Computed values

[r2SCAN+rVV10] ordered GeSe₀.₅S₀.₅ (R3m): highest mode slope = -12.8 cm-1/GPa, highest mode Gruneisen parameter = -0.51, least Gruneisen parameter of modes from 50 cm-1 = -0.51, bulk modulus = 14 GPa
[r²SCAN] Cr₃B₄ (Immm): highest mode slope = 5.0 cm-1/GPa, highest mode Gruneisen parameter = 1.15, bulk modulus = 213 GPa